{"compound": "yttrium copper phosphide YCu₂P₂", "space_group": "P-3m1, #164", "method": "r2SCAN meta-GGA", "total spin moment per formula unit [μB]": 0.00}
{"compound": "Gd₃NSe₃", "space_group": "Pnma, #62", "method": "r2SCAN+rVV10", "remark": "the magnetic order is undecided", "total spin moment per formula unit [μB]": 7.0}
{"compound": "Al(CO3)(OH)·H2O", "space_group": "Pc", "method": "HSE06 hybrid DFT", "total spin moment per formula unit [μB]": 0.00}
{"compound": "Eu-Yb-Ga compound EuYbGa₄", "space_group": "P-6m2, #187", "method": "r2SCAN meta-GGA", "total spin moment per formula unit [μB]": 0.00}
{"compound": "CoCuO₂ delafossite", "method": "r2SCAN meta-GGA", "total spin moment per formula unit [μB]": 0.00}
{"compound": "CrMn4Co10Ga5", "space_group": "R-3m", "method": "r2SCAN meta-GGA", "remark": "the magnetic order is undecided", "total spin moment per formula unit [μB]": 0.00}
{"compound": "FeCsSiO₄", "space_group": "P6₃, #173", "method": "r2SCAN meta-GGA", "total spin moment per formula unit [μB]": 0.00}
{"compound": "rutile manganese(II) fluoride", "method": "HSEsol", "remark": "in its own antiferromagnetic order", "total spin moment per formula unit [μB]": 0.00}